{"formula": "rhombohedral HgS3TeZn3", "sg": "R3m", "xc": "r²SCAN+D4", "volume of the conventional unit cell (hexagonal axes, 24 atoms) [Å³]": 545.8}
{"formula": "Ta3NbAs6P2", "sg": "Cm", "xc": "MACE-MPA-0 (machine-learned potential)", "cell volume [Å³]": 424.4, "number of atoms in the cell": 24}
{"formula": "KNaRu2As2", "sg": "P4mm", "xc": "r²SCAN+rVV10", "volume of the unit cell [Å³]": 127.5, "number of formula units Z": 1, "volume per atom [Å³]": 21.25}
{"formula": "hexagonal HfN2Nb", "sg": "P-6m2", "xc": "DFT-PBEsol", "unit cell volume (Z = 1) [Å³]": 43.51, "volume per atom [Å³]": 10.88}
{"formula": "trigonal CuHf2Zn6", "sg": "P-3m1", "xc": "PET-OMat-S (machine-learned potential)", "unit-cell volume (9 atoms) [Å³]": 142.6, "volume per atom [Å³]": 15.84}
{"formula": "Sr2AlSbO6", "sg": "Fm-3m", "xc": "DFT (r2SCAN)", "volume of the conventional unit cell (Z = 4) [Å³]": 469.2}
{"formula": "tetragonal BeCd3S4", "sg": "I-42m", "xc": "PET-OMAD-S (machine-learned potential)", "unit-cell volume [Å³]": 344.2, "number of formula units Z": 2}
{"formula": "trigonal AlAsGa3Sb3", "sg": "P3m1", "xc": "DFT-PBEsol", "cell volume [Å³]": 217.7, "number of formula units Z": 1, "volume per atom [Å³]": 27.22}